## foordite tin niobate
HSE06 results
minimum distance between any two atoms: 1.822 Å